## MgTiCuZn [F-43m], (110)-plane biaxial strain: +3%
r2SCAN results
crystallographic density Dx: 5.313 g/cc
average nearest-neighbor distance: 2.689 Å
minimum distance from Zn to its nearest neighbors: 2.697 Å
d_max from Zn to its first coordination shell: 2.771 Å
perpendicular strain ε⊥ along the (110) normal: -1.628 %

## K3NaMoWO8 [P3m1], +1% uniaxial strain along [11-20], other dimensions held
HSE06 results
remark: doubtful: the cells may differ in a second way, such as a distortion that only some of them made, so their differences needn't come from the stated change
calculated energy band gap: 6.30 eV

## CoCr3(PO4)4 [Pm]
r2SCAN+U results
elastic stiffness constant C44: 71.6 GPa
elastic stiffness constant C55: 61.4 GPa
elastic stiffness constant C66: 65.4 GPa
elastic stiffness constant C15: -0.4 GPa
elastic stiffness constant C25: 3.9 GPa
elastic stiffness constant C35: 1.9 GPa

## InBiO4 [Cmmm], +1.5% biaxial strain in the (001) plane
PBEsol results
strain energy: 3.886 meV/atom
⟨σ∥⟩ (tension positive): 3.038 GPa

## Be8CoIrAl2 [P-4m2], uniaxially strained by +1% along [100], zero transverse strain
r2SCAN results
orientationally averaged effective hole mass (harmonic average): 0.291 m_0
strain energy: 1.098 meV/atom
axial stress under uniaxial loading (tensile positive): 3.954 GPa

## CaAl9ZrO15(BO3) [P63/m], at 600 K
r2SCAN results
phonon frequency below which 50% of the heat is carried: 112 cm⁻¹
phonon frequency below which 90% of the heat is carried: 396 cm⁻¹

## YAuGa5 [P4/mmm]
r2SCAN results
perceptual lightness L*: 85
a*: -3
colour coordinate b*: 0.00
CIELAB chroma C*: 3

## Ba2Cu3S5 [Cmmm], (001)-plane biaxial strain: +3%
N12 results
N(E) within ~0.2 eV of EF: 0.385 states/eV per atom
strain energy: 17.96 meV/atom
⟨σ∥⟩ (tension positive): 4.079 GPa

## Tl4InSbCl12 [P4/mmm]
r2SCAN+rVV10 results
calculated energy gap including spin-orbit interaction: 1.69 eV

## Fr2PoCl6 [Fm-3m]
r2SCAN+rVV10 results
electron effective mass: 0.70 m_0

## HfAu6Zn5 [P2/m]
r2SCAN results
electronic density of states at the Fermi level N(EF): 0.26 per eV per atom

## antimony in contact with AlGaSb2(110)
r2SCAN with HSE06 band edges results
remark: this method failed a lab check: a barrier's change between two contacts on one III–V crystal; this method failed a lab check: a barrier's change between two nitrides or other such compounds on Si or Ge
n-type Schottky barrier: 0.482 eV
p-type Schottky barrier: 0.366 eV